Calculated properties

2H-WTe$_{2}$ / r²SCAN+rVV10 / enthalpy of formation -0.1 eV/atom [lab value: WTe2 (Pmn21): formation enthalpy = -38 kJ/mol (single crystal, 298.15 K, fluorine combustion calorimetry)]
LiCd$_{2}$AlS$_{4}$ [I$\bar{4}$2m] / PET-OMat-S+D3(BJ) (machine-learned potential) / G$_{VRH}$ 19.03 GPa / isotropic Young's modulus in the Voigt–Reuss–Hill (VRH) scheme 50.94 GPa / elastic stiffness c11 69.85 GPa / elastic stiffness c12 41.89 GPa / elastic stiffness c13 45.86 GPa / elastic stiffness c33 65.33 GPa
Zn2SnAs3 [Cc] / r²SCAN+rVV10 / nearest-neighbour Zn–As distance 2.43 Å / nearest-neighbour Sn–As distance 2.60 Å
Ag$_{2}$ZnSiTe$_{4}$ [I$\bar{4}$], Zn vacancy (VZn), optimal growth conditions for forming the defect / r²SCAN+rVV10 with HSE06 band edges (remark: further charges may be stable) / formation energy in the -1 charge state with the Fermi level at the valence band maximum 1.26 eV / formation energy in the -2 charge state with the Fermi level at the valence band maximum 1.55 eV
Zn(OH)F [Pnma] / r²SCAN / self-trapped hole (STH) binding energy 0.53 eV / separation between the STH level and the top of the valence band 1.69 eV
CaMg$_{2}$Ag [Cmcm], (100) surface, top layer CaMg$_{2}$Ag, then CaMg$_{2}$Ag / r²SCAN / surface energy γ 0.8 J/m²
CoRuAlSi [Pmmm] / r²SCAN / Co-site V$_{zz}$ -1.86 ×10²¹ V/m² / cobalt electric field gradient (EFG) asymmetry parameter 0.28 / magnitude of C$_{Q}$(Co) 18.8 MHz / highest Co NQR frequency 4.01 MHz / Ru-site V$_{zz}$ 1.53 ×10²¹ V/m² / ruthenium electric field gradient (EFG) asymmetry parameter 0.00
Al$_{5}$C$_{3}$N [P6$_{3}$mc] / WC (remark: doubtful: it includes the strain energy of another functional's geometry) / enthalpy of formation -0.4 eV/atom
TlAgAu2F8 [I-4] / r²SCAN / calculated VBM–CBM gap 1.8 eV
double perovskite Sm$_{2}$MgIrO$_{6}$ / r²SCAN / B$_{0}$ 180 GPa
CeWO$_{4}$ [C2/c] / HSE (remark: doubtful) / calculated VBM–CBM gap 1.0 eV
ordered ZnSn$_{0.5}$Ge$_{0.5}$S$_{3}$ [R3] / r²SCAN+D3(BJ) / enthalpy of formation -0.6 eV/atom